First-principles data

With r2SCAN+rVV10, we obtain for CaNiSrZn (R3m) a volume of the unit cell (hexagonal axes, 12 atoms) of 340.9 Å³. With r²SCAN, we obtain for NaLiBa2H6 (P4/mmm) a cell volume V of 140.2 Å³ and a number of atoms in the cell of 10. Calculations on AuSb3Ti2Zn (Aem2) with r2SCAN+rVV10 yield a conventional cell volume of 2244 Å³ and a number of formula units Z of 16. With r2SCAN-L, we obtain for Na2TlAsSe4 (I-42m) a cell volume of 470.8 Å³ and a number of formula units Z of 2. Calculations on PbBrCl (lead bromochloride) (P4/nmm) with PBEsol yield a unit cell volume of 171.2 Å³, a number of formula units Z of 2 and a volume per atom of 28.53 Å³. With r²SCAN, we obtain for F6MnZn (R-3) a unit cell volume (hexagonal axes) of 280.3 Å³ and a number of atoms in the cell of 24. Calculations on InGaSTe (P3m1) with PET-OMat-S+D3(BJ) (machine-learned potential) yield a volume of the conventional unit cell of 110.5 Å³ and a number of formula units Z of 1. Calculations on Cu2Eu2In (Immm) with HSE12s yield a unit cell volume of 258.3 Å³ and a number of formula units Z of 2.